crystal  space group  theory  remark  ΔE relative to P2/m [meV/atom]
tantalum antimonide Ta₅Sb  P6̄2m  DFT-HSE06  doubtful: it includes the strain energy of another functional's geometry  271.8